Calculated properties

BaGeSi3O9 (P-6c2, no. 188) was studied in r2SCAN, of the electrons alone, at long wavelengths, where its optical anisotropy Δn equals 0.021 and its optical refractive index equals 1.672.

Within r2SCAN, of the electrons alone, at long wavelengths, GaAlSb2 (R3m) is found to have an optical anisotropy Δn of 0.041 and an optical refractive index of 3.562.

Within r2SCAN, of the electrons alone, at long wavelengths, Nb6HfBaK3Rb3O21 (R3, no. 146) is found to have an optical anisotropy Δn of 0.075 and an optical refractive index of 2.210.

Within r2SCANh, of the electrons alone, at long wavelengths, SnCd2GeP4 (I-4, no. 82) is found to have an optical anisotropy Δn of 0.024 and an optical refractive index of 3.139.